Simulation summary

compound & symmetry & theory & result \\
\hline
MgCdHg2Te4 & Cm & r2SCAN & hole mass (harmonic mean over directions) 0.121 m_e \\
NiSn(SO$_{4}$)$_{2}$ & C2/m, monoclinic & r2SCAN+U & distance to the next valence band of its spin 0.11 eV \\